Computed values

TiNbMoSi (space group P4mm, no. 99)
functional: PET-OMat-S (machine-learned potential)
volume of the conventional unit cell: 63.31 Å³
number of atoms in the cell: 4

Rh5Cu2 (space group Immm, no. 71)
functional: PET-OMAD-S (machine-learned potential)
volume of the conventional unit cell: 181.5 Å³
number of formula units Z: 2